First-principles data

| Compound | Symmetry | System | Method | Result |
|---|---|---|---|---|
| Bi2MgTiO6 | R3 | - | r2SCAN | mean phonon frequency (Bi) 96 cm-1; mean phonon frequency (Mg) 326 cm-1; mean phonon frequency (Ti) 316 cm-1; mean phonon frequency (O) 391 cm-1 |
| SrNiSi3 | I4mm | - | r2SCAN | shear modulus 62.8 GPa; Young's modulus 155 GPa; Poisson ratio 0.23; density 4.50 g/cm³; hydrostatic bulk modulus 97.0 GPa; universal anisotropy index 0.13 |
| YAuIn | P31m | - | TASK | density of states within about 0.4 eV of the Fermi level 0.345 states/eV per atom |
| MgNiTi2O6 | R3 | - | r2SCAN+U | hole mass (in the ab plane) 8.1 m_e; hole mass (along c) 11 m_e |
| CaZnFe(AsO4)2(O2) | P-1 | - | r2SCAN+U and HSE06 | highest polar longitudinal frequency 962 cm-1 |
| CoIrAl2 | P4/mmm | - | r2SCAN | permittivity at 633 nm (ε1) 3.5; permittivity at 633 nm (ε2) 19 |
| LaZnPO | P4/nmm | - | r2SCAN | density 5.75 g/cm³; energy above competing phases -111 meV/atom; cohesive energy 5.00 eV/atom |
| Sc2MgPd3 | P-3m1 | - | r2SCAN | field gradient Vzz (Mg) -0.01 ×10²¹ V/m² |
| CePtGe | Pmmn | - | r2SCAN | nearest neighbours (Pt–Ge) 2.57 Å; nearest neighbours (Ce–Pt) 2.97 Å; nearest neighbours (Ce–Ge) 3.07 Å |
| C10H12N2O5 | P21 | - | r2SCAN+rVV10 | electrons per atom (filled shells, C 2p) 2.5; band centre from the valence band top (filled shells, C 2p) -5.25 eV; electrons per atom (filled shells, H 1s) 0.6; band centre from the valence band top (filled shells, H 1s) -5.25 eV; electrons per atom (filled shells, O 2p) 4.6; band centre from the valence band top (filled shells, O 2p) -3.46 eV |
| NbCrP | P31m | - | LDA | density of states within about 0.4 eV of the Fermi level 0.866 states/eV per atom; largest spin moment on one atom 0.000 μB |
| TiPd6Au | P4/mmm | - | r2SCAN | unscreened plasma energy of free electrons 4.53 eV; least unscreened plasma energy over polarisations 4.24 eV; lowest plasmon 8.28 eV; plasmonic quality −ε1/ε2 at 633 nm 0.23; sunlight absorbed by an opaque piece 34 %; daylight through a 10 nm film 12 % |
| WPd2Pt3 | P2/m | - | r2SCAN | absorption of a small sphere in water (400 to 700 nm) 10 μm²/μm³; absorption of a small sphere in water (700 to 1350 nm) 2.8 μm²/μm³ |
| TlAgMoO4 | P21/m | - | r2SCAN | energy above hull 50 meV/atom; cohesive energy 4.58 eV/atom; density 5.91 g/cm³; formation energy with spin-orbit coupling -1.419 eV/atom |
| LiHo3Ge2O8F2 | C2/c | antimony at the germanium position | r2SCAN with HSE06 band edges | zero phonon line (hole capture at charge -1) 3.89 eV; relaxation energy (hole capture at charge -1) 1.41 eV; mean phonon energy (hole capture at charge -1) 59 meV; lower bound on the Huang Rhys factor (hole capture at charge -1) 23.8; emission peak if radiative (hole capture at charge -1) 2.48 eV |
| Sr2AgGa | P4/mmm | - | r2SCAN | width of hyperbolic range 0.00 eV; mean interband ε2 from 800 to 2500 nm 23 |
| BaAg2GaSn | Imm2 | - | r2SCAN | elastic constant (C11) 82.1 GPa; elastic constant (C12) 20.7 GPa; elastic constant (C13) 50.7 GPa; elastic constant (C22) 94.8 GPa; elastic constant (C23) 43.2 GPa; elastic constant (C33) 78.7 GPa |
| SrGaAlSe4 | P4/nbm | conduction-band electrons | HSE06 + spin-orbit coupling | Seebeck coefficient at 300 K (doping 1e+18 per cm³) -357 μV/K; Seebeck coefficient at 300 K (doping 1e+19 per cm³) -171 μV/K; Seebeck coefficient at 300 K (doping 1e+20 per cm³) -51 μV/K |
| La3Zn9Ga2 | Immm | - | r2SCAN | permittivity at 633 nm (ε1) -7.0; permittivity at 633 nm (ε2) 24 |
| YTe2 | Immm | - | r2SCAN+rVV10 | states at Fermi level with spin-orbit coupling 0.29 per eV per atom |
| Ni(100)/1L-BiOI junction | - | - | r2SCAN+rVV10 | unrelaxed work of separation 0.842 J/m²; spacing 2.345 Å; work function of the contact 5.043 eV; change of vacuum level on adding the sheet -0.760 eV |
| Ca3BBiO3 | P63/mmc | - | LDA | electron effective mass 0.68 m_e |
| GeV2C2Sn | P3m1 | - | HSE06 | formation energy 0.58 eV/atom |
| Au2Ga2SeS3 | C2 | - | r2SCAN | energy above hull 100 meV/atom; cohesive energy 3.43 eV/atom; density 6.56 g/cm³; formation energy with spin-orbit coupling -0.428 eV/atom |
| Mg4P6N12S | I-43m | missing nitrogen atom | r2SCAN with HSE06 band edges | zero phonon line (electron capture at charge +1) 3.21 eV; relaxation energy (electron capture at charge +1) 1.73 eV; mean phonon energy (electron capture at charge +1) 61 meV; lower bound on the Huang Rhys factor (electron capture at charge +1) 28.5; classical barrier to nonradiative capture (electron capture at charge +1) 0.32 eV; emission peak if radiative (electron capture at charge +1) 1.48 eV |
| Ir7Zn | Fm-3m | - | HSE06 | calculated band gap 0.00 eV |
| CoNi3Pt2 | C2/m | - | r2SCAN | formation energy -0.02 eV/atom |
| LaHS | P63/mmc | - | r2SCAN | volume 18.1 Å³/atom |
| BiCu2AlSe4 | I-42m | - | r2SCAN+rVV10 | electron density of states mass 0.77 m_e; effective density of conduction states at 300 K 1.7e+19 per cm³; distance to the next conduction band 0.82 eV; hole mass 0.72 m_e; hole density of states mass 2.1 m_e; effective density of valence states at 300 K 7.4e+19 per cm³ |
| Ni2PdGe2 | Pm | - | r2SCAN | interband ε2 (0.5 eV) 59; interband ε2 (0.75 eV) 42; interband ε2 (1 eV) 38; interband ε2 (1.25 eV) 29; interband ε2 (1.5 eV) 27; interband ε2 (2 eV) 18 |
| La5Ga2Te | I4/mcm | - | r2SCAN | electrons per atom (filled shells, La 5d) 2.2; band centre from the Fermi level (filled shells, La 5d) -1.58 eV; electrons per atom (filled shells, La 4f) 0.1; band centre from the Fermi level (filled shells, La 4f) -1.04 eV; electrons per atom (filled shells, Ga 4s) 1.2; band centre from the Fermi level (filled shells, Ga 4s) -5.83 eV |
| rhombohedral NaTlO2(10-14) on cubic ZnSe(110) | - | - | r2SCAN+rVV10 | work of separation 0.448 J/m²; shortest distance across 2.01 Å; interface dipole -1.81 eV |